DFT results

Task: estimate the r2SCAN+rVV10 result for Cs2WI6 (space group I4/mmm, #139) (remark: the magnetic order is undecided).
Answer: magnetic moment per atom 0.0 Bohr magnetons per atom

Q: What does r2SCAN+rVV10 give for BaCu6P2 (space group P4/mmm, #123)?
A: The magnetic moment per atom is 0.0 Bohr magnetons per atom.

Q: What does r2SCAN+rVV10 give for cesium hydride (space group Cmcm, #63)?
A: The magnetic moment per atom is 0.0 Bohr magnetons per atom.

Task: estimate the DFT (r2SCAN) result for Na3Ni2OsO6 (space group C2/m) (remark: the magnetic order is undecided).
Answer: magnetic moment per atom 0.0 Bohr magnetons per atom

Q: What does r2SCAN+U give for Ba2CeReO6 (space group C2/m, #12)?
A: The magnetic moment per atom is 0.0 Bohr magnetons per atom.

Q: What does DFT (r2SCAN) give for ZrCdAs2 (space group P-4m2)?
A: The magnetic moment per atom is 0.0 Bohr magnetons per atom.

Q: What does r2SCAN+rVV10 give for Na2PtO2 (space group Immm, #71)?
A: The magnetic moment per atom is 0.0 Bohr magnetons per atom.

Task: estimate the DFT (r2SCAN) result for KLiCd2Bi2 (space group P-3m1).
Answer: magnetic moment per atom 0.0 Bohr magnetons per atom